Calculated properties

PET-OMat-S (machine-learned potential) predicts that kotulskite (palladium monotelluride) (P6₃/mmc) has a unit cell volume of 88.16 Å³ and a number of formula units Z of 2.

HSE06 gives Cr1 Ni5 (Cmmm) (remark: doubtful) a unit cell volume (Z = 2) of 141.1 Å³.

r2SCAN gives As6 Nb5 Ta1 (Amm2) a unit cell volume (24 atoms) of 421.5 Å³ and a volume per atom of 17.56 Å³.

PBEsol gives sodium aurate (C2/m) a unit cell volume (Z = 2) of 106.9 Å³ and a volume per atom of 13.36 Å³.

PET-MAD-S 1.6 (machine-learned potential) gives Al1 C1 Nb1 Ti1 (P-3m1) a unit cell volume of 113.8 Å³ and a number of formula units Z of 2.

r2SCAN+U gives Fr1 Mo1 O8 S2 (P-3) a unit cell volume of 196.9 Å³ and a number of atoms in the cell of 12.

PBE predicts that Fe5 Ge1 Ni1 Sn1 (Amm2) has a unit cell volume of 206.8 Å³ and a number of formula units Z of 2.

PBEsol predicts that AlGaAs2 (P3m1) has a unit cell volume of 91.96 Å³ and a number of formula units Z of 1.

PET-OMat (a learned potential that was trained on PBE), at its own relaxed structure and not DFT's predicts that Cu2O(SO4) (C2/m) has a unit cell volume of 399.0 Å³ and a number of atoms in the cell of 32.

PET-OMat-S (machine-learned potential) gives Li1 S2 Zr1 (R3m) a unit cell volume (hexagonal axes) of 218.4 Å³, a number of formula units Z of 3 and a volume per atom of 18.20 Å³.

PET-MAD-S 1.6 (machine-learned potential) gives In2GaP3 (Imm2) a unit cell volume of 285.3 Å³ and a number of atoms in the cell of 12.

PBE gives Na2CuSbO4 (P-6m2) a unit cell volume of 114.7 Å³ and a number of formula units Z of 1.

PBEsol predicts that Ag1 In2 Na1 S4 (I-4) has a unit cell volume (16 atoms) of 401.3 Å³ and a volume per atom of 25.08 Å³.

r2SCAN predicts that Al5 W1 (P6₃22) has a unit cell volume (Z = 2) of 181.3 Å³ and a volume per atom of 15.11 Å³.

PET-MAD-S 1.6 (machine-learned potential) predicts that Hf2 N4 W1 Zr1 (Pmm2) has a unit cell volume (Z = 1) of 89.18 Å³.

r2SCAN predicts that ReCoAlSi (F-43m) has a unit cell volume of 195.0 Å³ and a number of atoms in the cell of 16.

r2SCAN predicts that K3 O8 P2 Tm1 (P2₁/m) has a unit cell volume (Z = 2) of 381.6 Å³.

r2SCAN predicts that GdFeO3-type lanthanum titanium trioxide has a unit cell volume (20 atoms) of 248.8 Å³ and a volume per atom of 12.44 Å³.

EAM (force field) predicts that Cu1 Pt1 (Pm-3m) has a unit cell volume of 24.92 Å³ and a number of atoms in the cell of 2.

LDA gives Al1 Ta2 (P-62m) a unit cell volume of 100.5 Å³ and a number of formula units Z of 2.

r2SCAN predicts that Zr2Ti5Ni2Al (P4/mbm) has a unit cell volume of 342.6 Å³, a number of formula units Z of 2 and a volume per atom of 17.13 Å³.

HSE06+D3(BJ) gives In2SeS5 (P1) a unit cell volume of 195.7 Å³ and a number of formula units Z of 1.

PET-OMAD-S (machine-learned potential) predicts that rock-salt calcium monoselenide (Fm-3m) has a unit cell volume (8 atoms) of 202.0 Å³.

PET-OMat-S+D3(BJ) (machine-learned potential) gives Bi1 S3 Sb1 (R3m) a unit cell volume (hexagonal axes) of 370.0 Å³ and a number of formula units Z of 3.